DD-RSH-CAM run on AgNb₃O₈ (Ibam), vacancy on the oxygen sublattice, crystallographic position 8j, x/a = 0.11, y/b = 0.57, z/c = 0 (remark: further charges may be stable) finished: E(2+/0) - E_VBM = 2.86 eV, E_CBM - E(2+/0) = 0.91 eV
r2SCAN with HSE06 band edges run on α-NaFeO2-type SrHfN₂ (R3̄m), substitutional lithium impurity at the strontium site finished: E(3+/-) - E_VBM = 0.24 eV, E_CBM - E(3+/-) = 0.95 eV
HSE06 run on gallium vanadate (Cmcm), interstitial vanadium finished: E(5+/4+) - E_VBM = 0.60 eV, E_CBM - E(5+/4+) = 4.16 eV, E(4+/2+) - E_VBM = 1.71 eV, E_CBM - E(4+/2+) = 3.06 eV
DD-RSH-CAM run on Sr₂ZnS₃ (Pnma), antisite strontium on the zinc sublattice finished: E(2+/+) - E_VBM = 0.28 eV, E_CBM - E(2+/+) = 3.79 eV, E(+/0) - E_VBM = 0.45 eV, E_CBM - E(+/0) = 3.62 eV
r2SCAN with HSE06 band edges run on Ag₂GeS₃ (Cmc2₁), vacancy on the silver sublattice finished: E(0/-) - E_VBM = 0.12 eV, E_CBM - E(0/-) = 1.52 eV
r2SCAN with HSE06 band edges run on chalcopyrite BeSiAs₂ (I4̄2d), substitutional lithium impurity at the beryllium site finished: E(0/-) - E_VBM = 0.06 eV, E_CBM - E(0/-) = 1.60 eV
HSE06 run on La₂Pd₂O₅ (P4₂/m), substitutional zirconium impurity at the lanthanum site (remark: further charges may be stable) finished: E(+/0) - E_VBM = 2.32 eV, E_CBM - E(+/0) = 0.55 eV
r2SCAN with HSE06 band edges run on CsNbB₂O₆ (Pmn2₁), vacancy on the oxygen sublattice, position 2a, x/a = 0, y/b = 0.94, z/c = 0.39 (remark: further charges may be stable) finished: E(2+/+) - E_VBM = 3.49 eV, E_CBM - E(2+/+) = 1.33 eV